DFT results

Task: estimate the r2SCAN+rVV10 result for GeS2 (Ibam, orthorhombic) (T = 300 K).
Answer: frequency below which heat is carried (50%) 101 cm-1 and frequency below which heat is carried (90%) 229 cm-1

Task: estimate the r2SCAN result for Au6CuMn2 (P4_2/mnm, tetragonal).
Answer: nearest neighbours (Cu–Au) 2.68 Å and nearest neighbours (Mn–Au) 2.77 Å

Task: estimate the r2SCAN result for AlCo2Sc (Pmma, orthorhombic).
Answer: site moments (Sc) -0.16 μB

Q: What does r2SCAN+rVV10 give for AgCuIn2Se2Te2 (C2, monoclinic)?
A: The electron density of states mass is 0.044 m_e, the effective density of conduction states at 300 K is 2.3e+17 per cm³, the distance to the next conduction band is 1.70 eV, the hole mass is 0.67 m_e, the hole density of states mass is 1.1 m_e and the effective density of valence states at 300 K is 3e+19 per cm³.